First-principles data

r²SCAN+rVV10 gives Y2SbP (No. 166) a distance to the convex hull of 38 meV/atom, a cohesive energy of 5.36 eV per atom, a N(EF) of 0.13 per eV per atom, a γ_bare of 1.20 mJ/(mol K²), a density ρ of 5.29 g/cm3 and a DFT+SOC formation energy of -1.609 eV per atom.
r²SCAN predicts that Ta4Nb2Si3C3 (No. 15) has a distance to the convex hull of 83 meV/atom, a cohesive energy of 7.38 eV per atom, a N(EF) of 0.31 per eV per atom, a γ_bare of 8.6 mJ/(mol K²), a density ρ of 10.34 g/cm3 and a DFT+SOC formation energy of -0.585 eV per atom.
r²SCAN+rVV10 gives Tl2Cu2PuTe4 (C2/m) a distance to the convex hull of 13 meV/atom, a cohesive energy of 3.52 eV per atom, a N(EF) of 0.22 per eV per atom, a γ_bare of 4.77 mJ/(mol K²), a density ρ of 8.22 g/cm3 and a DFT+SOC formation energy of -0.522 eV per atom.
r²SCAN predicts that FrPtTeO6 (P312) has a distance to the convex hull of 6 meV/atom, a N(EF) of 0.09 per eV per atom, a γ_bare of 1.98 mJ/(mol K²), a density ρ of 6.42 g/cm3 and a DFT+SOC formation energy of -1.021 eV per atom.
r²SCAN+rVV10 gives Y6ZnSe4 (Cmcm) a distance to the convex hull of 24 meV/atom, a cohesive energy of 5.08 eV per atom, a N(EF) of 0.66 per eV per atom, a γ_bare of 17.2 mJ/(mol K²) and a density ρ of 5.54 g/cm3.
r²SCAN predicts that MnPd2Au9 (P4/mmm) has a distance to the convex hull of 24 meV/atom, a cohesive energy of 3.65 eV per atom, a N(EF) of 0.32 per eV per atom, a γ_bare of 9.1 mJ/(mol K²), a density ρ of 16.73 g/cm3 and a DFT+SOC formation energy of -0.140 eV per atom.
r²SCAN gives Pt6Ga8Si (No. 148) a distance to the convex hull of 61 meV/atom, a cohesive energy of 4.71 eV per atom, a N(EF) of 0.20 per eV per atom, a γ_bare of 6.9 mJ/(mol K²), a density ρ of 11.96 g/cm3 and a DFT+SOC formation energy of -0.589 eV per atom.
r²SCAN gives Sr2Pt6AlP (No. 166) a distance to the convex hull of 77 meV/atom, a cohesive energy of 5.37 eV per atom, a N(EF) of 0.35 per eV per atom, a γ_bare of 8.3 mJ/(mol K²), a density ρ of 11.46 g/cm3 and a DFT+SOC formation energy of -0.857 eV per atom.